Computed values

Compound & Symmetry & Functional & Remark & Cell volume (Z = 4) [Å³] \\
\hline
tantalum(IV) chloride & C2/m, monoclinic & MACE-MPA-0 (a learned potential that was trained on PBE), at its own relaxed structure and not DFT's & in space group Immm & 589.6 \\